Cs<sub>10</sub>Te<sub>4</sub>Se [No. 87] by r²SCAN+rVV10 → minimum cesium–selenium bond distance d<sub>min</sub> 3.67 Å, minimum cesium–tellurium bond distance d<sub>min</sub> 3.81 Å
Cs<sub>2</sub>Pu<sub>3</sub>O<sub>8</sub>(SeO<sub>3</sub>)<sub>2</sub> [No. 2] by r²SCAN+U → ⟨V<sub>Bader</sub>⟩(Cs) 37.2 Å3, ⟨V<sub>Bader</sub>⟩(Pu) 14.1 Å3, ⟨V<sub>Bader</sub>⟩(Se) 18.6 Å3, ⟨V<sub>Bader</sub>⟩(O) 16.0 Å3